MACE-MPA-0 (machine-learned potential) predicts that hafnium zirconium oxide (HfZr₃O₈) (P1) has a unit cell volume of 146.1 Å³ and a number of formula units Z of 1.

PET-OMat-S (machine-learned potential) gives scandium indium gallium nitride (ScIn₂GaN₄) (Cmmm) a unit cell volume (32 atoms) of 384.5 Å³ and a volume per atom of 12.02 Å³.

DFT (LDA) gives TiCu₂Ni₃ intermetallic (Imm2) a unit cell volume of 135.9 Å³ and a number of formula units Z of 2.

DFT-PBEsol gives Sc₂AsS (R3̄m) a unit cell volume (hexagonal axes) of 221.3 Å³ and a number of atoms in the cell of 12.

PET-OMat-S (machine-learned potential) gives BeNa2SiSe4 (I-4) a unit cell volume (16 atoms) of 387.5 Å³.

DFT-PBEsol predicts that ZnCdTe2 (Fdd2) has a unit cell volume of 988.8 Å³ and a number of formula units Z of 8.

DFT-r2SCAN predicts that cadmium manganese niobium oxide (Cd₂MnNbO₆) (C2) (remark: not the ground state) has a unit cell volume of 233.3 Å³, a number of atoms in the cell of 20 and a volume per atom of 11.67 Å³.

r2SCAN+rVV10+SOC gives strontium indium silicide (Sr₂In₆Si) (P3̄m1) a unit cell volume (9 atoms) of 239.3 Å³.

DFT-PBE gives Cu5Al2B3S10 (C2) a unit cell volume (Z = 2) of 640.8 Å³ and a volume per atom of 16.02 Å³.

rVV10 predicts that w-BN has a unit cell volume of 24.15 Å³ and a number of formula units Z of 2.

MACE-MPA-0 (machine-learned potential) predicts that ordered Hg₀.₅Zn₀.₅Te (R3m) has a unit cell volume (hexagonal axes, 12 atoms) of 399.7 Å³ and a volume per atom of 33.31 Å³.

DFT-r2SCAN gives lanthanum manganese nitride (La₃MnN₃) (Cmcm) a unit cell volume of 501.2 Å³, a number of formula units Z of 4 and a volume per atom of 17.90 Å³.

GFN1-xTB (tight binding) gives GaAl3P2As2 (Amm2) a unit cell volume of 348.8 Å³, a number of formula units Z of 2 and a volume per atom of 21.80 Å³.

DFT-r2SCAN gives Pd₃Au₇ intermetallic (C2/m) a unit cell volume (40 atoms) of 668.8 Å³.

DFT-r2SCAN gives LaIr3O6 (C2/m) a unit cell volume (20 atoms) of 274.0 Å³.

DFT-HSE06 predicts that Ag3Pd3InSb (Imm2) has a unit cell volume (16 atoms) of 282.5 Å³.